silver copper aluminum sulfide AgCuAl2S4 [I-42m, No. 121] by PET-MAD-S 1.6 (machine-learned potential) -> unit cell volume 315.5 Å³, number of formula units Z 2
Sr3V2O6 [I4/mmm] by PBEsol (remark: doubtful) -> unit cell volume (22 atoms) 288.6 Å³, volume per atom 13.12 Å³
fcc cobalt by PBEsol -> unit cell volume 41.87 Å³, number of atoms in the cell 4
CuInTe2 [P3m1] by PBE -> unit cell volume 125.1 Å³, number of formula units Z 1
TbGaAl [P-6m2] by r2SCAN -> unit cell volume (Z = 1) 61.65 Å³
AgIn intermetallic [P-6m2, No. 187] by PBE -> unit cell volume (Z = 1) 42.81 Å³, volume per atom 21.40 Å³
RhIn2 intermetallic [I4/mcm, No. 140] by r2SCAN (remark: doubtful) -> unit cell volume 253.6 Å³, number of formula units Z 4
tungsten titanium oxide WTiO4 [P2_1, No. 4] by r2SCAN -> unit cell volume (12 atoms) 118.9 Å³
tungsten vanadium carbide WVC2 [Pmm2, No. 25] by r2SCAN -> unit cell volume (Z = 1) 39.54 Å³, volume per atom 9.886 Å³
GeP3 [R-3m] by r²SCAN+rVV10 -> unit cell volume (hexagonal axes, Z = 6) 427.7 Å³
Na3Cr2CoO6 [C2/m] by PBE+U -> unit cell volume 248.9 Å³, number of formula units Z 2, volume per atom 10.37 Å³
Cu2HfTeS2 [C2/m, No. 12] by r2SCAN -> unit cell volume 491.3 Å³, number of formula units Z 4
chromium cobalt germanide CrCoGe [P6_3/mmc, No. 194] by PBEsol -> unit cell volume (Z = 2) 70.87 Å³
CoMnGaCrN4 [Amm2, No. 38] by r2SCAN -> unit cell volume (32 atoms) 317.1 Å³, volume per atom 9.910 Å³
indium gallium uranium oxide InGaUO6 [P312, No. 149] by r2SCAN -> unit cell volume (Z = 1) 109.1 Å³
lanthanum nickel germanide La3Ni2Ge2 [Immm, No. 71] by PET-OMat-S (machine-learned potential) -> unit cell volume (Z = 2) 333.5 Å³
SrPbHfTiO6 [Pmmm] by SevenNet-l3i5 (machine-learned potential) -> unit cell volume (10 atoms) 133.4 Å³, volume per atom 13.34 Å³
NbSeTe [R3m, No. 160] by LDA -> unit cell volume (hexagonal axes) 207.7 Å³, number of formula units Z 3
thallium cadmium lead sulfide Tl2CdPbS4 [I-42m, No. 121] by r2SCAN -> unit cell volume (Z = 2) 424.3 Å³, volume per atom 26.52 Å³
LaNi12B6 [Cmc21] by r²SCANh -> unit cell volume 764.6 Å³, number of atoms in the cell 76
Pt4Ge3As2Se3 [R3] by r2SCAN -> unit cell volume (hexagonal axes) 663.5 Å³, number of formula units Z 3, volume per atom 18.43 Å³
palladium platinum arsenide Pd3PtAs8 [R-3, No. 148] by r2SCAN -> unit cell volume (hexagonal axes, 36 atoms) 655.6 Å³
neodymium molybdenum oxide Nd3MoO7 [P2_12_12_1, No. 19] by r²SCAN+U -> unit cell volume (44 atoms) 630.1 Å³
ZnSiO3 (zinc metasilicate) [Ibam, No. 72] by PBEsol (remark: doubtful: the cells may differ in a second way, such as a distortion that only some of them made, so their differences needn't come from the stated change) -> unit cell volume (40 atoms) 562.4 Å³, volume per atom 14.06 Å³
indium hafnium carbide In2HfC [P6_3/mmc, No. 194] by PET-OMAD-S (machine-learned potential) (remark: doubtful: it relaxed to a cell whose proportions differ from the given one's by over 8%) -> unit cell volume (Z = 2) 145.2 Å³, volume per atom 18.15 Å³
Bi3SbTe6 [R-3m, No. 166] by r²SCAN+rVV10 -> unit cell volume (hexagonal axes, Z = 6) 2071 Å³
elpasolite Cs2NaYBr6 [Fm-3m, No. 225] by r2SCAN -> unit cell volume (40 atoms) 1458 Å³
LiScO2 [I41/amd] by r2SCAN -> unit cell volume 162.7 Å³, number of formula units Z 4
BaPd3Si5 [C2/m] by r2SCAN -> unit cell volume (36 atoms) 698.8 Å³
SiP (silicon phosphide) [R-3m, No. 166] by HSE06+D3(BJ) -> unit cell volume (hexagonal axes, 12 atoms) 230.2 Å³
HfSn3S8 [P2/m] by PET-OMAD-S+D3(BJ) (machine-learned potential) -> unit cell volume (12 atoms) 251.8 Å³
marcasite-type iron diselenide [Pnnm, No. 58] by AM05 -> unit cell volume (6 atoms) 94.92 Å³, volume per atom 15.82 Å³